Calculated properties

Task: estimate the Boltzmann equation in PET-MAD, on a structure that the potential relaxed and DFT didn't result for Mg2SbN3 [C2/m] (temperature: 300).
Answer: orientationally averaged κph at room temperature from the BTE with MLIP force constants 13.72 W/(m·K), maximum directional lattice thermal conductivity κ_lat at room temperature (BTE with MLIP force constants) 14.72 W/(m·K), lattice thermal conductivity along the least conductive direction at room temperature (BTE, machine-learned potential) 12.79 W/(m·K), ratio of largest to smallest principal lattice thermal conductivity at room temperature from the phonon Boltzmann equation with a machine-learnt potential 1.15, average isotopically pure lattice thermal conductivity at room temperature (BTE, machine-learning potential) 13.93 W/(m·K) and MLIP-predicted mean relative line width of the phonon modes at room temperature from the Peierls-Boltzmann equation 1.40 %

Q: What does r2SCAN meta-GGA give for Ac2MgGa7 [P-4m2]?
A: The minimum Ga–Ga interatomic distance is 2.53 Å, the shortest Mg–Ga bond length is 2.71 Å and the shortest Ac–Ga bond length is 3.43 Å.

Q: What does r2SCAN+U give for CsCrAs2O7 [P21/c, No. 14]?
A: The average spin moment ms per Cr site including the moments it induces is 3 μ_B.

Task: estimate the BEEF-vdW result for Rh2Si [Pnma, No. 62].
Answer: net magnetization 0.00 μB per atom

Q: What does HSE12s give for Ti2CuIn [P4/mmm]?
A: The lowest zone-centre optic mode frequency (negative when imaginary) is 123.4 cm^-1.

Q: What does r2SCAN+U give for Ba3Mn2ZrO9 [P63/mmc, No. 194] (at T = 600 K)?
A: The 50% thermal conductivity accumulation frequency at 100 nm grain size is 73 cm^-1 and the 90% thermal conductivity accumulation frequency at 100 nm grain size is 322 cm^-1.

Q: What does r2SCAN+rVV10 with HSE06 band edges give for Fd-3m ZnCr2O4(100) on a P63mc BeO(10-10) substrate?
A: The valence-band edge of ZnCr2O4 above that of BeO is 0.690 eV and the conduction-band edge of ZnCr2O4 above that of BeO is -4.65 eV.

Q: What does r2SCAN and r2SCAN+rVV10 give for Ba2AuP [R3m, No. 160]?
A: The ε_inf is 9.25, the phonon contribution to the static permittivity is 5.79, the index of refraction is 3.04, the Δn is 0.253, the reflectivity below the band gap is 0.255 and the electronic polarisability is 25.1 Å³ per formula unit.

Q: What does HSE06 + SOC give for electron transport in Pt2SeS3 [C2/m, No. 12]?
A: The Seebeck coefficient (1e+18 cm⁻³ doping, 900 K) is -719 uV/K, the Seebeck coefficient (1e+19 cm⁻³ doping, 900 K) is -523 uV/K, the Seebeck coefficient (1e+20 cm⁻³ doping, 900 K) is -327 uV/K and the Seebeck coefficient (1e+21 cm⁻³ doping, 900 K) is -144 uV/K.

Task: estimate the r2SCAN + SOC result for rubidium hexafluorohafnate(IV) (Rb2HfF6) [P-3m1, No. 164].
Answer: SOC-induced valence-band spin splitting 0.00 meV, valence-band linear Rashba/Dresselhaus spin-splitting coefficient 0.00 eV Å, spin splitting of the conduction band 0.00 meV and CB spin-splitting coefficient α 0.00 eV Å

Task: estimate the r2SCAN meta-GGA result for BaCu2F8 [C2, No. 5] (remark: signs depend on the cell's orientation).
Answer: piezoelectric coefficient e14 -0.02 C/m2, piezoelectric coefficient e16 -0.01 C/m2, piezoelectric coefficient e21 0.21 C/m2, piezoelectric coefficient e22 0.39 C/m2, piezoelectric coefficient e23 0.04 C/m2 and piezoelectric coefficient e25 -0.03 C/m2

Task: estimate the r2SCAN+rVV10 result for amorphous La78Ta14Zr8 oxide (remark: a learned potential made the glass).
Answer: site-averaged La Born charge 4.13 e, site-averaged O Born charge -2.61 e, site-averaged Ta Born charge 5.52 e and site-averaged Zr Born charge 4.94 e

Q: What does HSE06+D3(BJ) give for C4H10O [P1] (at 3 GPa)?
A: The theoretical minimum direct band gap is 8.072 eV.

Q: What does r2SCAN+U give for VH2P3O10 [P21/c, No. 14]?
A: The μ0M is 0.12 T.

Q: What does r2SCAN+rVV10 give for InGeSe3 [P-31m, No. 162]?
A: The hole effective mass in the ab plane is 1.9 m₀ and the hole mass parallel to the c-axis is 0.42 m₀.

Task: estimate the AM05 result for V3C [Pnma] (remark: doubtful: it includes the strain energy of another functional's geometry).
Answer: structural energy difference relative to the Cmcm form 12.56 meV atom⁻¹

Task: estimate the r2SCAN meta-GGA result for Sr6Sn2O [P21/c, No. 14].
Answer: unit-cell parameter a 7.499 Å, lattice parameter b 7.457 Å and c-axis lattice parameter 12.95 Å

Q: What does r2SCAN meta-GGA give for InGa3O6 [Cm, No. 8] (at T = 300 K)?
A: The frequency below which phonons contribute 50% of κL is 71 cm^-1 and the frequency below which phonons contribute 90% of κL is 214 cm^-1.

Task: estimate the DFT (PBEsol) result for InAl4PAs4 [R3m, No. 160].
Answer: lowest zone-centre optic mode frequency (negative when imaginary) 39.65 cm^-1

Q: What does HSEsol give for Hf4Mo [Fmmm, No. 69]?
A: The volume is 20.4 Å3/atom.

Q: What does DFT (PBEsol) give for a (101) film of NbIr (about 9 Å thick, with Mn for the outermost Nb)?
A: The mean nearest-neighbour distance is 2.639 Å, the distance between the outermost atomic planes is 6.643 Å and the separation between a replacement atom and the closest atom in the rest of the thin film is 2.654 Å.

Task: estimate the r2SCAN meta-GGA result for PtAu2Zn7 [P3m1].
Answer: mean net atomic charge of Pt from Bader analysis -1.22 e, mean net atomic charge of Au from Bader analysis -0.98 e and mean net atomic charge of Zn from Bader analysis 0.45 e

Task: estimate the r2SCAN meta-GGA result for a (010) slab of silicon(IV) oxide (SiO2) [C2/m, No. 12] (outermost layer O, subsurface 2 Si, from the bulk band edges).
Answer: CBM depth below vacuum 2.06 eV
Experimentally, SiO2 (amorphous) has a surface electron affinity of 0.9 eV (298 K).

Task: estimate the r2SCAN with HSE06 band edges result for Ta vacancy in LaTa3O9 [C2/m] (site 4i at 0.42 0 0.26, in the growth that favours it most) (remark: further charges may be stable).
Answer: ΔEf(q = -3) with the Fermi energy at the VBM 13.02 eV, ΔEf(q = -4) with the Fermi energy at the VBM 14.54 eV and ΔEf(q = -5) with the Fermi energy at the VBM 15.60 eV